Simulation summary

When tetragonal AgBaSeF [P4/nmm] is calculated with GGA-PBEsol, the cell volume is 171.6 Å³ and the number of atoms in the cell is 8.
We ran HSE on hexagonal Mo2P3 [P-6m2] and found that its cell volume (Z = 1) is 76.06 Å³ and its volume per atom is 15.21 Å³.
We ran r2SCAN+rVV10 on monoclinic TiPN3 [Pm] and found that its cell volume is 63.20 Å³ and its number of formula units Z is 1.
When GaSc3N3As [P3m1] is calculated with vdW-DF-cx, the cell volume is 129.0 Å³ and the number of formula units Z is 1.
When LiNbO3-type SnMnO3 is calculated with rigid-ion Morse (force field) (remark: not the ground state), the cell volume (hexagonal axes, 30 atoms) is 354.3 Å³ and the volume per atom is 11.81 Å³.
When zincblende SnGe is calculated with r²SCAN, the cell volume is 230.2 Å³ and the number of formula units Z is 4.
We ran r²SCAN on Ti3InC4 [Pm-3m] and found that its cell volume (Z = 1) is 88.16 Å³ and its volume per atom is 11.02 Å³.
We ran GGA-PBE on cubic Mn3Pt [Pm-3m] (remark: not the ground state) and found that its cell volume is 48.45 Å³ and its number of atoms in the cell is 4.